Simulation summary

crystal & symmetry & functional & bulk modulus [GPa] & experimental value \\
\hline
Nb3Mo2Co & #65 & MACE-MPA-0 (machine-learned potential) & 220 & - \\
C4H3NO3 & #14 & r²SCAN+rVV10 & 20 & - \\
Nb2AlC MAX phase & P63/mmc & r2SCAN & 185 & bulk modulus = 209 GPa (MAX phase) \\
Sc3Te4 & #65 & r²SCAN+rVV10 & 53 & - \\
CaSc2O4 & #63 & r2SCAN & 162 & - \\
TaMoC2 & P2 & PET-OMAD-S (machine-learned potential) & 298 & - \\
Fe2Co5Si & #123 & r2SCAN & 204 & - \\
CuCrZrS4 & #10 & r2SCAN & 73 & - \\
YRhPt & #74 & r2SCAN & 174 & - \\
VCrCo2Si2 & #189 & r2SCAN & 175 & - \\
rock-salt ThC & Fm-3m & r2SCAN & 139 & bulk modulus = 109 GPa \\
Rb2YScS4 & #164 & PET-OMat-S (machine-learned potential) & 45 & - \\